DFT results

According to DFT (r2SCAN), PdPt2Se4 in Fd-3m has an absorption of a small sphere in water (400 to 700 nm) of 18 μm²/μm³ and an absorption of a small sphere in water (700 to 1350 nm) of 3.4 μm²/μm³.
According to TASK, Cu2HgSiSe2Te2 in Aem2 has an onset of strong absorption (10 per μm) of 1.716 eV, a reflectance at 589 nm of 34.21 %, a refractive index at 589 nm of 3.162, an extinction coefficient at 589 nm of 1.379, a refractive index at 193 nm of 2.119 and an extinction coefficient at 193 nm of 1.596.
At the DFT (r2SCAN) level, YRhSb2 in P4/nmm shows an interband ε2 (0.5 eV) of 87, an interband ε2 (0.75 eV) of 59, an interband ε2 (1 eV) of 46, an interband ε2 (1.25 eV) of 27, an interband ε2 (1.5 eV) of 19 and an interband ε2 (2 eV) of 12.
At the hybrid DFT (HSE06) level, tetragonal GeS in P42/n, No. 86 shows a theoretical band gap of 1.6 eV. In experiments on GeS (orthorhombic), the band gap is 1.6 eV (indirect).
According to DFT (r2SCAN), orthorhombic Mn2Co3Al in Cmmm, No. 65 has a lattice constant a of 3.993 Å, a lattice constant b of 11.99 Å, a lattice constant c of 2.855 Å, a density of 7.619 g/cm³ and a mean distance to the nearest neighbour of 2.447 Å.
According to r2SCAN+rVV10, trigonal Mg2Al2Se5 in P-3m1, No. 164 has a highest phonon frequency of 480 cm-1, a mean phonon frequency of 196 cm-1, a Debye temperature of the mean phonon frequency of 376 K, a widest phonon gap of 50 cm-1, a zero point energy of 36.5 meV/atom and an isochoric specific heat at 298 K of 0.413 J/(g K).
According to r2SCAN+rVV10, monoclinic Ba6IrIn in C2/m, No. 12 has a formation energy of -0.2 eV per atom.
At the r2SCAN+rVV10 level, NH4Te2·NH3 in P1 shows a plasma frequency of 3.14 eV, a rms Fermi velocity of 6.89 ×10⁵ m/s, a resistivity times mean free path of 42.8 ×10⁻¹⁶ Ω m², a lowest plasma frequency of 0.42 eV, a highest plasma frequency of 5.26 eV and a resistivity times mean free path along best axis of 16.6 ×10⁻¹⁶ Ω m².
At the r2SCAN with HSE06 band edges level, a P dopant on an As site in monoclinic Sr2Zn2As3 in C2/m, No. 12 (4i site at (0.11, 0, 0.96), under the growth conditions most favorable for the defect) shows a formation energy with Fermi level at valence band top (charge 0) of 0.05 eV.
According to DFT (r2SCAN), orthorhombic LaNiCu2Ga in Imm2, No. 44 has a volume of 17 Å³ per atom.
According to r2SCAN+rVV10, monoclinic Tl2La2PaS6 in C2/m, No. 12 has a formation energy of -1.7 eV per atom.
At the DFT (r2SCAN) level, orthorhombic LaNiAg2 in Cmcm, No. 63 shows a reflectance (450 nm) of 48 %, a reflectance (550 nm) of 53 %, a reflectance (633 nm) of 55 % and a reflectance (650 nm) of 55 %.
According to DFT (r2SCAN), trigonal BaLa2Co in P-3m1, No. 164 (remark: not an altermagnet) has a spin polarisation of a current along its best direction of 0.00 %, a largest altermagnetic splitting of 0.00 eV and a mean altermagnetic splitting of 0.000 eV.
According to DFT (r2SCAN), orthorhombic Ba4AgAu2 in Pnma, No. 62 has a theoretical band gap of 0.0 eV.
According to DFT (r2SCAN), zircon-type LuAsO4 (gap: HSE06, wavelength: 355, thickness: 500) has a theoretical Kane energy of the transition across the least direct gap of 0.00 eV.
At the hybrid DFT (HSE06) level, tetragonal ZrTaNi2Ge4 in P4mm, No. 99 (remark: doubtful: a missing or small moment may come from starting with too little spin, or none) shows a density of states within about 0.4 eV of the Fermi level of 0.490 states/eV per atom.